| formula | space group | functional | energy relative to the wurtzite structure [meV/atom] |
|---|---|---|---|
| rock-salt cadmium sulfide | Fm-3m | revPBE+D3(BJ) | -14.60 |